Computed values

Ba₃In₂P₄ in C2/c, point defect Inᵢ, in the growth environment that most promotes this defect by r2SCAN+rVV10 with HSE06 band edges (remark: further charges may be stable) -> formation energy with Fermi level in mid gap 1.95 eV